Calculated properties

Within r2SCAN with HSE06 band edges, the U vacancy in ULi4O5 (I4/m, No. 87) (in the growth limit that most favours this defect) is found to have an E_f(q = +1, EF = E_VBM) of 4.96 eV, an E_f(q = 0, EF = E_VBM) of 6.53 eV, an E_f(q = -1, EF = E_VBM) of 8.42 eV, an E_f(q = -2, EF = E_VBM) of 10.83 eV and an E_f(q = -3, EF = E_VBM) of 13.51 eV.